crystal  symmetry  theory  calculated energy band gap [eV]
K2CuHCl6  P21/c  r2SCAN+rVV10  1.07